r2SCAN predicts that Cm(SO$_4$)F [Pnma] has a cell volume of 402.1 Å³, a number of atoms in the cell of 28 and a volume per atom of 14.36 Å³.